Computed values

SrRhBi2 in #71
functional: r²SCAN
cell volume V (32 atoms): 881.3 Å³

ZrNiAl-type LaPdSn
functional: r²SCAN
cell volume V (Z = 3): 216.4 Å³

GdFeTiO5 in #55
functional: r2SCAN+U
unit cell volume (Z = 4): 375.7 Å³

La2Pd2Ge in #127
functional: r2SCAN+D3(BJ)-ATM
volume of the conventional unit cell: 231.8 Å³
number of atoms in the cell: 10
volume per atom: 23.18 Å³

TlCl in #225
functional: GGA-PBEsol
conventional cell volume (Z = 4): 253.4 Å³

ilmenite MgSnO3
functional: PBE0
unit-cell volume (hexagonal axes): 337.5 Å³
number of formula units Z: 6
volume per atom: 11.25 Å³

Cr3GaO in #221
functional: SCAN
cell volume: 54.70 Å³
number of formula units Z: 1
volume per atom: 10.94 Å³

LiScSnO4 in #74
functional: r²SCAN
unit cell volume: 343.0 Å³
number of formula units Z: 4
volume per atom: 12.25 Å³

Sn2SeTe in #166
functional: PET-MAD-S 1.6 (machine-learned potential)
volume of the unit cell (hexagonal axes): 359.0 Å³
number of formula units Z: 3
volume per atom: 29.92 Å³

Au2GaAlSe4 in I-42m
functional: rMS-RPBEl
unit cell volume (16 atoms): 396.5 Å³

LaYSc2O6 in #121
functional: GGA-PBEsol
cell volume V (20 atoms): 251.1 Å³

Mg3H4Si2O9 in #157
functional: rVV10
unit cell volume (18 atoms): 180.9 Å³
volume per atom: 10.05 Å³

AlGaP2 in #115
functional: optB88-vdW
volume of the conventional unit cell (4 atoms): 85.01 Å³

CsBe4P3 in #123
functional: DFT-LDA
cell volume V: 127.5 Å³
number of atoms in the cell: 8

Mg4HgZnO6 in #164
functional: SevenNet-0+D3(BJ) (machine-learned potential)
unit cell volume: 123.0 Å³
number of atoms in the cell: 12

Mn3Fe3As2P in #189
functional: r²SCAN
conventional cell volume (Z = 1): 112.3 Å³

ScO2 in #136
functional: vdW-DF2
cell volume V: 80.34 Å³
number of formula units Z: 2

MgBe3B2N2 in R3m
functional: r²SCAN
unit cell volume (hexagonal axes): 187.9 Å³
number of atoms in the cell: 24
volume per atom: 7.830 Å³

Ta4GeC3 in #215
functional: MACE-MPA-0 (machine-learned potential)
unit cell volume: 130.6 Å³
number of atoms in the cell: 8

SrLaAgSn in #216
functional: GGA-PBEsol
cell volume V: 464.4 Å³
number of formula units Z: 4

RbKNa2Se2 in P4mm
functional: GGA-PBEsol
unit cell volume: 176.5 Å³
number of formula units Z: 1
volume per atom: 29.41 Å³

GdCu4Hg in #216
functional: r²SCAN
volume of the conventional unit cell: 370.1 Å³
number of formula units Z: 4

La5Co2Zn in #140
functional: r²SCAN
cell volume V: 864.0 Å³
number of formula units Z: 4
volume per atom: 27.00 Å³

Al2SbAs in #115
functional: r2SCAN+rVV10
cell volume: 206.5 Å³
number of atoms in the cell: 8
volume per atom: 25.81 Å³

ScZr3Al2 in #115
functional: r²SCAN
unit cell volume: 128.7 Å³
number of formula units Z: 1

CaRhF6 in #148
functional: SevenNet-l3i5 (machine-learned potential)
unit cell volume (hexagonal axes): 379.3 Å³
number of atoms in the cell: 24
volume per atom: 15.80 Å³

YZn2 in P-62m
functional: SevenNet-0 (machine-learned potential)
volume of the conventional unit cell (Z = 3): 183.0 Å³

KSnO3 in P4mm
functional: GGA-PBEsol
cell volume V: 82.62 Å³
number of atoms in the cell: 5
volume per atom: 16.52 Å³

InSbAl2N4 in Pm
functional: PET-MAD-S 1.6 (machine-learned potential)
cell volume (Z = 1): 107.1 Å³

MgMn4O8 in #44
functional: HSE
volume of the unit cell: 283.4 Å³
number of atoms in the cell: 26
volume per atom: 10.90 Å³

corundum (Al2O3)
functional: r2SCAN+rVV10
cell volume V (hexagonal axes, Z = 6): 253.8 Å³
volume per atom: 8.460 Å³

CaMgBi2 in #129
functional: r²SCAN
cell volume V (8 atoms): 239.8 Å³